DFT results

F₃Nb₂O₃ [I2₁3, No. 199] was studied in G₀W₀@r2SCAN, where its reduction in band dispersion at EF by G₀W₀ corrections to r²SCAN equals 6 %, its r2SCAN+G0W0 occupied QP bandwidth equals 0.62 eV and its Fermi-level renormalisation factor Z from single-shot GW on r²SCAN equals 0.55.